Simulation summary

At the DFT (r2SCAN) level, In₇Mg₂ (space group P3̄1m, No. 162) shows a density of states at the Fermi energy of 0.39 per eV per atom.
According to r²SCAN+U, Ni₃FeP₄O₁₆ (space group Pm, No. 6) has a density of states at the Fermi energy of 0.12 per eV per atom.
At the DFT (r2SCAN) level, AgAs (space group P2₁2₁2₁, No. 19) shows a density of states at the Fermi energy of 0.060 per eV per atom.
At the DFT (r2SCAN) level, ZnTi₄GeC₂ (space group P6̄m2, No. 187) shows a density of states at the Fermi energy of 0.38 per eV per atom.
At the DFT (r2SCAN) level, MgPd3B (space group Cm) shows a density of states at the Fermi energy of 0.21 per eV per atom.
At the DFT (r2SCAN) level, La2Ni4AuAs3 (space group P-4m2) shows a density of states at the Fermi energy of 0.48 per eV per atom.
According to r²SCAN+rVV10, BiLa₅S₄ (space group C2/m, No. 12) has a density of states at the Fermi energy of 0.53 per eV per atom.
At the DFT (r2SCAN) level, Co₈TiSc₃ (space group R3m, No. 160) shows a density of states at the Fermi energy of 0.97 per eV per atom.
According to DFT (r2SCAN), Au₄Sr₂Ba₃ (space group C2/m, No. 12) has a density of states at the Fermi energy of 0.64 per eV per atom.
According to DFT (r2SCAN), C15 Pd₂Ca (space group Fd3̄m, No. 227) has a density of states at the Fermi energy of 0.55 per eV per atom.
At the DFT (r2SCAN) level, TaZr₃C₄ (space group Cmmm, No. 65) shows a density of states at the Fermi energy of 0.19 per eV per atom.
At the DFT (r2SCAN) level, Zn₂Ru₂CaC (space group P4/mmm, No. 123) shows a density of states at the Fermi energy of 0.46 per eV per atom.
According to DFT (r2SCAN), ZrSiAs₂ (space group Pm, No. 6) has a density of states at the Fermi energy of 0.014 per eV per atom.
At the DFT (r2SCAN) level, YMnNiC2 (space group I-4m2) shows a density of states at the Fermi energy of 0.43 per eV per atom.
According to DFT (r2SCAN), Zr3Rh2Au3 (space group P-62m) has a density of states at the Fermi energy of 0.59 per eV per atom.
According to DFT (r2SCAN), pentatungsten trisilicide (space group I4/mcm, No. 140) has a density of states at the Fermi energy of 0.46 per eV per atom.